First-principles data

| crystal | space group | system | functional | remark | result |
|---|---|---|---|---|---|
| CaTiIr$_2$Al | I-4m2, No. 119 | - | DFT (r2SCAN) | - | field gradient Vzz (Ca) 2.63 ×10²¹ V/m²; field gradient's asymmetry (Ca) 0.00; quadrupole coupling size (Ca) 2.60 MHz; highest NQR line (Ca) 0.557 MHz; field gradient Vzz (Ti) 1.95 ×10²¹ V/m²; field gradient's asymmetry (Ti) 0.00 |
| Ca$_2$Sc$_3$O$_6$ | C2/m, No. 12 | - | HISS | - | density of states within about 0.4 eV of the Fermi level 0.214 states/eV per atom |
| VHO | F-43m, No. 216 | - | DFT (r2SCAN) | - | effective density of valence states at 300 K 6.4e+19 per cm³; distance to the next valence band of its spin 0.33 eV; distance to the valence top of the other spin 1.52 eV |
| Ni$_{12}$PtSb$_3$ | P4/mmm, No. 123 | - | DFT (r2SCAN) | - | magnetisation 0.12 T; spin polarisation at Fermi level -58 % |
| KEr$_2$CuSe$_4$ | Cmcm, No. 63 | - | hybrid DFT (HSE06) | 4f levels left out | theoretical band gap 1.75 eV |
| a-SiO$_2$ covered by Ta$_3$W | - | - | r2SCAN with HSE06 band edges | a learned potential made the glass; doubtful | hole barrier 5.087 eV |
| AgAlP2Se6 | C2 | - | r2SCAN+rVV10 | - | energy above hull 0.0 meV/atom; cohesive energy 3.40 eV/atom; density 4.73 g/cm³ |
| MgPd$_8$(1 1 0) surface | I4/mmm, No. 139 | 11.7 Å film | EAM (force field) | - | surface energy 1.79 J/m² |
| ScNi$_5$ | P6/mmm, No. 191 | - | DFT (r2SCAN) | - | unscreened plasma energy of free electrons 4.55 eV; least unscreened plasma energy over polarisations 4.30 eV; lowest plasmon 8.59 eV; plasmonic quality −ε1/ε2 at 633 nm 0.26; sunlight absorbed by an opaque piece 34 %; daylight through a 10 nm film 21 % |
| Na2AgAlP2 | Ibam | - | DFT (r2SCAN) | - | energy above hull 0.0 meV/atom; cohesive energy 3.11 eV/atom; density 3.43 g/cm³ |
| CuAu$_3$Ag$_2$In$_4$Sn$_2$ | Pmm2, No. 25 | - | PET-MAD-S 1.6 (machine-learned potential) | - | formation energy -0.11 eV per atom |
| CeReH$_9$ | P6$_3$/mmc, No. 194 | - | DFT (r2SCAN) | - | mean Bader basin volume (Ce) 20.5 Å³; mean Bader basin volume (Re) 13.4 Å³; mean Bader basin volume (H) 6.6 Å³ |
| Ag6RuCl12 | R-3, no. 148 | - | r2SCAN+rVV10 | - | nearest neighbours (Ru–Cl) 2.32 Å; nearest neighbours (Ag–Cl) 2.48 Å |
| RbCdInF$_6$ | Imma, No. 74 | - | DFT (r2SCAN) | - | nearest neighbours (In–F) 2.06 Å; nearest neighbours (Cd–F) 2.16 Å; nearest neighbours (Rb–F) 2.78 Å |
| Ag6AuF12 | P-1 | - | DFT (r2SCAN) | - | electrons per atom (filled shells, Ag 4d) 9.6; band centre from the valence band top (filled shells, Ag 4d) -1.71 eV; electrons per atom (filled shells, Au 5d) 8.7; band centre from the valence band top (filled shells, Au 5d) -3.75 eV; electrons per atom (filled shells, F 2p) 5.6; band centre from the valence band top (filled shells, F 2p) -4.00 eV |
| Au$_2$Ga$_2$Te$_3$Se(1 1 -1) surface | C2, No. 5 | - | DFT (r2SCAN) | - | surface energy 0.19 J/m² |
| Li$_2$BaSnO$_4$ | I-42m, No. 121 | - | hybrid DFT (HSE06) | - | mean electron effective mass 0.46 electron masses |
| TiS$_3$ | Cmcm, No. 63 | - | rVV10 | - | lowest optical phonon at the zone centre (negative if imaginary) 67.32 cm⁻¹ |
| Zn$_5$TeS$_6$ | P4$_2$/mmc, No. 131 | - | r2SCAN+rVV10 | - | volume 20.8 Å³ per atom |
| D8₈ Mn$_5$Si$_3$ | - | - | vdW-DF3-opt2 | - | net magnetic moment 0.16 μB per atom |
| W$_3$Mo$_3$Pt$_2$ | P-4m2, No. 115 | +2.4% biaxial strain in the (001) plane, other dimensions held | LAK | - | density of states within about 0.2 eV of the Fermi level 0.747 states/eV per atom |
| BaSn$_2$O$_3$ | C2/c, No. 15 | Sb-for-Sn substitution | DD-RSH-CAM | further charges may be stable | transition level above valence band (+1/0) 1.65 eV; transition level below conduction band (+1/0) 0.46 eV |
| SrNb$_4$O$_6$ | P4/mmm, No. 123 | - | DFT (r2SCAN) | - | elastic constant (C11) 460 GPa; elastic constant (C12) 95.8 GPa; elastic constant (C13) 96.1 GPa; elastic constant (C33) 375 GPa; elastic constant (C44) 88.2 GPa; elastic constant (C66) 109 GPa |
| CH3NH3F | R3m | - | r2SCAN+rVV10 | - | mean on site force constant (C) 856 N/m; mean on site force constant (H) 232 N/m; mean on site force constant (N) 922 N/m; mean on site force constant (F) 58 N/m |